| Compound | Symmetry | lab value | Theory | Remark | Result |
|---|---|---|---|---|---|
| FrTiBr3 | C2/m | - | r2SCAN+U+rVV10 | - | energy above hull 0.0 meV/atom; density 5.13 g/cm³; formation energy with spin-orbit coupling -1.733 eV/atom |
| MnCmTeO6 | #15 | - | r2SCAN+U | - | energy above hull 0.0 meV/atom; density 7.41 g/cm³; net moment 0.00 μB per formula unit; formation energy with spin-orbit coupling -2.175 eV/atom |
| Au1 Cl4 Na5 | #139 | - | r2SCAN+rVV10 | - | energy above hull 74 meV/atom; cohesive energy 3.18 eV/atom; density 3.35 g/cm³; formation energy with spin-orbit coupling -1.690 eV/atom |
| SrZnOTe | Pnma | - | r²SCAN | - | energy above hull 47 meV/atom; cohesive energy 3.89 eV/atom; density 5.19 g/cm³; formation energy with spin-orbit coupling -1.787 eV/atom |
| Ca2Mg5Si8O22F2 | C2/m | density = 3.019 g/cm³ (fluor-tremolite, 293 K) | r²SCAN | - | energy above hull 0.0 meV/atom; cohesive energy 6.13 eV/atom; density 3.01 g/cm³ |
| Te3 Y2 | #70 | - | r2SCAN+rVV10 | - | energy above hull 0.0 meV/atom; cohesive energy 4.92 eV/atom; density 5.38 g/cm³; formation energy with spin-orbit coupling -1.676 eV/atom |
| CsTiVF6 | Imma | - | r2SCAN+U | - | energy above hull 0.0 meV/atom; density 3.87 g/cm³ |
| Gd2Mn3Sb4S12 | P-1 | - | r²SCAN | - | energy above hull 14 meV/atom; cohesive energy 4.03 eV/atom; density 4.87 g/cm³; formation energy with spin-orbit coupling -1.006 eV/atom |
| H9 N1 Si3 | #2 | - | r2SCAN+rVV10 | - | energy above hull 28 meV/atom; cohesive energy 3.25 eV/atom; density 1.20 g/cm³ |
| C3H4N8O4 | #2 | - | r2SCAN+rVV10 | - | energy above hull 565 meV/atom; cohesive energy 4.37 eV/atom; density 1.84 g/cm³ |
| Al(OH)2I·2H2O | #15 | - | r2SCAN+rVV10 | - | energy above hull 0.0 meV/atom; cohesive energy 3.99 eV/atom; density 2.63 g/cm³; formation energy with spin-orbit coupling -1.441 eV/atom |
| Ag1 Al1 Cr4 Se8 | #216 | - | r²SCAN | - | energy above hull 0.0 meV/atom; cohesive energy 3.72 eV/atom; density 5.38 g/cm³ |
| Ag1 I3 Te1 | #1 | - | r2SCAN+rVV10 | - | energy above hull 57 meV/atom; cohesive energy 2.13 eV/atom; density 5.32 g/cm³; formation energy with spin-orbit coupling -0.111 eV/atom |
| Cs3Ca2PbF9 | P-3m1 | - | r²SCAN | - | energy above hull 5 meV/atom; cohesive energy 4.52 eV/atom; density 4.81 g/cm³; formation energy with spin-orbit coupling -3.367 eV/atom |
| Ba1 Br1 H1 O1 | #62 | - | r²SCAN | - | energy above hull 0.0 meV/atom; cohesive energy 4.35 eV/atom; density 4.43 g/cm³ |
| Zn4Se3S | P-43m | - | r²SCAN | - | energy above hull 7 meV/atom; cohesive energy 2.93 eV/atom; density 5.02 g/cm³ |
| Cr4 S8 Tl1 V1 | #8 | - | r²SCAN | - | energy above hull 3 meV/atom; cohesive energy 4.21 eV/atom; density 4.60 g/cm³; formation energy with spin-orbit coupling -1.031 eV/atom |
| ZnScF5 | C2/c | - | r²SCAN | - | energy above hull 63 meV/atom; cohesive energy 4.89 eV/atom; density 3.63 g/cm³ |
| CsAsS2 | C2/c | - | r2SCAN+rVV10 | - | energy above hull 65 meV/atom; cohesive energy 3.26 eV/atom; density 3.35 g/cm³ |
| Br5 Cl1 Cs2 Pa1 | #107 | - | r2SCAN+rVV10 | - | energy above hull 3 meV/atom; cohesive energy 3.94 eV/atom; density 4.68 g/cm³; formation energy with spin-orbit coupling -2.035 eV/atom |
| C7H6N2O5 | Cc | - | r2SCAN+rVV10 | - | energy above hull 578 meV/atom; cohesive energy 4.74 eV/atom; density 1.73 g/cm³ |
| TiVO4 | I41md | - | r2SCAN+U | - | energy above hull 21 meV/atom; density 4.45 g/cm³ |
| Bi2 Na3 Np1 Te6 | #12 | - | r2SCAN+rVV10 | - | energy above hull 3 meV/atom; cohesive energy 3.24 eV/atom; density 6.35 g/cm³; formation energy with spin-orbit coupling -0.809 eV/atom |
| Co1 Na1 S2 | #164 | - | r²SCAN | - | energy above hull 0.0 meV/atom; cohesive energy 3.77 eV/atom; density 3.76 g/cm³ |
| CaIrBr6 | C2/m | - | r2SCAN+rVV10 | - | energy above hull 96 meV/atom; cohesive energy 3.30 eV/atom; density 4.44 g/cm³; formation energy with spin-orbit coupling -0.972 eV/atom |
| C7H5N | #15 | - | r2SCAN+rVV10 | - | energy above hull 366 meV/atom; cohesive energy 5.21 eV/atom; density 1.33 g/cm³ |
| Ca1 Ce1 Rb2 Se4 | #10 | - | r2SCAN+rVV10 | - | energy above hull 11 meV/atom; cohesive energy 4.25 eV/atom; density 4.42 g/cm³ |
| Br6 Li2 Rb1 Tl1 | #146 | - | r2SCAN+rVV10 | - | energy above hull 54 meV/atom; cohesive energy 2.82 eV/atom; density 4.48 g/cm³; formation energy with spin-orbit coupling -1.281 eV/atom |
| O4 Ti1 Zn2 | #227 | density = 5.12 g/cm³ (spinel) | r²SCAN | - | energy above hull 52 meV/atom; cohesive energy 5.03 eV/atom; density 5.37 g/cm³ |
| Cd2 Ni1 O6 Pa1 | #12 | - | r2SCAN+U | - | energy above hull 114 meV/atom; density 8.06 g/cm³; formation energy with spin-orbit coupling -2.090 eV/atom |
| Yb2Cu2In | P4/mbm | - | r²SCAN | One compound that might be among its lowest competing phases, Yb28In11 (structure by analogy, space group Imm2, with 39 atoms in its primitive cell), went uncalculated, so the energy above the hull may be too low | energy above hull 19 meV/atom |
| Cd1 Pb1 Rb2 | #63 | - | r²SCAN | - | energy above hull 0.0 meV/atom; cohesive energy 1.61 eV/atom; density 4.73 g/cm³; formation energy with spin-orbit coupling -0.279 eV/atom |